Computed values

At the PET-OMat-S (machine-learned potential) level, monoclinic ordered Hf0.25Zr0.25Ti0.5Te2 (C2/m) (remark: doubtful: it includes the strain energy of another functional's geometry) shows an energy of mixing from ZrTiTe4 and HfTiTe4 in the P2/m structure of -0.160 meV/atom.
At the r2SCAN meta-GGA level, monoclinic Pd8SbAs2 (C2/m) shows a states at the Fermi level of 0.36 per eV per atom.
According to HSE06 hybrid DFT, tetragonal Al2IrCoBe8 (P-4m2) has a lattice constant a of 4.246 Å, a lattice constant c of 12.00 Å, a density of 5.789 g/cm³, a mean distance to the nearest neighbour of 2.223 Å, a shortest distance from Ir to its first shell of neighbours of 2.487 Å and a longest distance from Ir to its first shell of neighbours of 2.633 Å.
According to DFT (PBEsol), orthorhombic CuPdRhTi (Pmmm) has a bulk modulus of 210 GPa.
According to r2SCAN meta-GGA, a disordered solid solution of ScxMn1−xS (x = 0.75) (Fm-3m) has a mean sizes of spin moments in atomic spheres (Mn) of 4.18 μB.
At the HSE06 hybrid DFT level, the Sr vacancy (VSr) in monoclinic BiSr4I5 (C2/m) (4i Wyckoff site with reduced coordinates (0.17, 0, 0.11)) (remark: further charges may be stable) shows a transition level above valence band (-1/-2) of 0.71 eV and a transition level below conduction band (-1/-2) of 1.28 eV.
At the HSE06+SOC level, n-type carriers in tetragonal TiHf2O6 (P42/mnm) shows a Seebeck coefficient at 600 K (doping 1e+18 per cm³) of -838 μV/K, a Seebeck coefficient at 600 K (doping 1e+19 per cm³) of -640 μV/K, a Seebeck coefficient at 600 K (doping 1e+20 per cm³) of -441 μV/K and a Seebeck coefficient at 600 K (doping 1e+21 per cm³) of -244 μV/K.
According to r2SCAN meta-GGA, the neutral Mg vacancy (VMg) in tetragonal ordered MgSe0.2S0.8 (I4/mmm) (2a position, fractional coordinates 0, 0, 0, magnesium-rich environment) has a unrelaxed formation energy of 5.45 eV and a change of net moment of 0.0 μB.
According to GW (G0W0@HSE06), tetragonal ZnSrSbF (P4/nmm) has a quasiparticle weight at valence top of 0.79 and a quasiparticle weight at conduction bottom of 0.80.
According to r2SCAN+D3(BJ), C2H18CdN2O12S2 (P-1) (-0.8% biaxial strain in the (001) plane) (remark: doubtful: the cell isn't fully relaxed) has a mean electron mass of 0.83 m_e.
At the HSE06 hybrid DFT level, interstitial O in La6MoO12 (R-3) shows a transition level above valence band (+2/0) of 1.03 eV, a transition level below conduction band (+2/0) of 2.69 eV, a transition level above valence band (0/-2) of 1.93 eV and a transition level below conduction band (0/-2) of 1.79 eV.
At the r2SCAN+rVV10 level, Cd(0001) on ZrO2(−111) (baddeleyite structure) (remark: this method failed a lab check: a work of adhesion's change between two substrates) shows a work of separation of 0.55 J/m², a work of adhesion (at most twice the metal's surface energy) of 0.55 J/m² and a contact angle of 78 degrees.